{"formula": "cubic TiN (100)/cubic CaS (100)", "xc": "r²SCAN+rVV10", "remark": "this method failed a lab check: work of separation", "ideal work of separation [J m⁻²]": 0.570}